compound, space group, case, theory, remark, result
Lu2AsBi, R-3m, -1.2% biaxial strain in the (0001) plane, HSE06 hybrid DFT, -, lowest zone-center optical phonon frequency (negative if imaginary) 85.53 1/cm
La1 Nb1 Si3, P63/mmc, -, PET-OMAD-S (machine-learned potential), without LO-TO splitting, highest optical phonon frequency at Γ 489 1/cm
Au2 Pd1 Sr2, C2/m, -, r2SCAN meta-GGA, -, mean atoms-in-molecules (AIM) charge on Sr 1.41 e; mean atoms-in-molecules (AIM) charge on Pd -0.76 e; mean atoms-in-molecules (AIM) charge on Au -1.03 e
S1 Sb3 Zr5, P-31m, "neutral antimony monovacancy, 54-atom cell, μ_i = μ_i(pure element)", MACE-MPA-0 (machine-learned potential), -, defect formation enthalpy ΔH_f 2.90 eV
Cr1 Pt6 Sn1, P4/mmm, at the lattice parameters of CrRh6Sn, PBEsol+DMFT, -, largest paramagnetic-state d-shell local moment at long times 3.073 μB; maximum equal-time d-shell moment 3.415 μB
Ta2N (0001)/Cu (111) junction, -, -, r²SCAN+rVV10, -, work per unit area to separate the interface into two free surfaces 4.47 J m⁻²; shortest nearest-neighbor distance across the interface 2.50 Å; contact potential difference V_CPD 0.305 eV
stannite-type Cu2ZnSiTe4, -, valence-band holes, HSE06 + SOC, -, absolute Seebeck coefficient S(T = 600 K) at doping level N = 1e+18 cm⁻³ 526 μV/K; absolute Seebeck coefficient S(T = 600 K) at doping level N = 1e+19 cm⁻³ 331 μV/K; absolute Seebeck coefficient S(T = 600 K) at doping level N = 1e+20 cm⁻³ 156 μV/K; absolute Seebeck coefficient S(T = 600 K) at doping level N = 1e+21 cm⁻³ 60 μV/K
Al5 C3 N1, P63mc, -, HSE06 hybrid DFT, -, calculated E_g (direct) 2.45 eV